Compound & Symmetry & Case & Method & Remark & Result \\
\hline
CuZnGaSe3 & Cm & Mg on Cu's site, in the growth that favours it most & r²SCAN with HSE06 band edges & - & formation energy at the VBM for charge state +1 -0.21 eV; formation energy at the VBM for charge state 0 0.97 eV \\
Cs$_{2}$RbP$_{2}$ & C2/c & - & hybrid DFT (HSE06) & - & calculated E$_{g}$ 0.50 eV \\
Pd$_{8}$InBi$_{2}$ & Immm & - & DFT (r2SCAN) & - & C$_{11}$ 160 GPa; C$_{12}$ 120 GPa; C$_{13}$ 122 GPa; C$_{22}$ 179 GPa; C$_{23}$ 119 GPa; C$_{33}$ 169 GPa \\
Tl$_{2}$U$_{3}$OsO$_{12}$ & Cm & - & DFT (r2SCAN) & - & Tl 6s contribution to N(E$_{F}$) in states per eV per Tl atom 0.004; Tl 6p contribution to N(E$_{F}$) in states per eV per Tl atom 0.008; U 6d contribution to N(E$_{F}$) in states per eV per U atom 0.004; U 5f contribution to N(E$_{F}$) in states per eV per U atom 3.09; Os 5d contribution to N(E$_{F}$) in states per eV per Os atom 0.021; O 2p contribution to N(E$_{F}$) in states per eV per O atom 0.003 \\
BiVO4 & C2 & - & DFT (r2SCAN) & - & K/G 1.11; longitudinal sound velocity 2.95 km s⁻¹; transverse wave speed c$_{T}$ 1.88 km s⁻¹; average sound velocity 2.07 km s⁻¹; Debye characteristic temperature 248 K; minimum lattice contribution to the thermal conductivity 0.60 W/mK \\
film of Ir(111) on Sr-terminated cubic perovskite-structured SrMoO$_{3}$(001) & - & - & r²SCAN+rVV10 & this method failed its lab check & work of separation 1.78 J m⁻²; work of adhesion (capped at twice the metal surface energy) 1.78 J m⁻²; contact angle 113 ° \\
TiSn$_{3}$O$_{8}$ & Immm & Ti-site Al & hybrid DFT (HSE06) & further charges may be stable & zero-phonon line (ZPL) for electron capture at q = 0 3.29 eV; lattice reorganization energy λ (e⁻ capture, initial q = 0) 1.28 eV; mean phonon energy E$_{ph}$ for capture of an electron by the 0 charge state 54 meV; Huang–Rhys factor S (lower bound, electron capture, q = 0) 23.6; classical electron capture barrier for charge state 0 0.78 eV; vertical emission energy for radiative electron capture by the 0 state 2.00 eV \\
Sr$_{2}$CdO$_{3}$ & Imm2 & +1.6% isotropic strain within the (001) plane & DSH & - & calculated minimum direct band gap 4.197 eV \\